Calculated properties

According to GFN1-xTB (tight binding), zinc-blende InP [F-43m] (-1% biaxial strain in the (110) plane) has a strain energy of 1.852 meV atom⁻¹ and a mean in-plane normal stress in the tension-positive convention of -1.126 GPa.
According to PET-MAD-S 1.6 (machine-learned potential), aluminum arsenide (+2.25% uniaxial strain along [111], other dimensions held) has a strain energy of 4.909 meV atom⁻¹ and a σ_uniaxial (tensile > 0) of 2.996 GPa.
At the PET-OMat-S+D3(BJ) (machine-learned potential) level, lithium hydroxide [P4/nmm, no. 129] (-2% biaxial strain in the (001) plane) shows a strain energy of 2.170 meV atom⁻¹ and a mean in-plane normal stress in the tension-positive convention of -1.950 GPa.
At the BLYP level, Hf2Ge [I4/mcm] (+2.4% biaxial strain in the (001) plane) shows a strain energy of 17.90 meV atom⁻¹ and a mean in-plane normal stress in the tension-positive convention of 5.660 GPa.
According to Stillinger-Weber (force field), Zn2SSe [P3m1] (-0.8% biaxial strain in the (0001) plane) has a strain energy of 1.174 meV atom⁻¹ and a mean in-plane normal stress in the tension-positive convention of -1.127 GPa.
According to PET-OMat-S (machine-learned potential), CrFeCo4Ge2 [R-3m] (+2% biaxial strain in the (0001) plane, other dimensions held) has a strain energy of 12.26 meV atom⁻¹ and a mean in-plane normal stress in the tension-positive convention of 7.908 GPa.
According to LAK, ceria (cerium(IV) oxide) (+2% biaxial strain in the (001) plane) has a strain energy of 11.84 meV atom⁻¹ and a mean in-plane normal stress in the tension-positive convention of 7.373 GPa.
At the rigid-ion Morse (force field) level, delafossite copper(I) aluminate [R-3m, no. 166] (+1% biaxial strain in the (0001) plane, other dimensions held) shows a strain energy of 2.361 meV atom⁻¹ and a mean in-plane normal stress in the tension-positive convention of 3.765 GPa.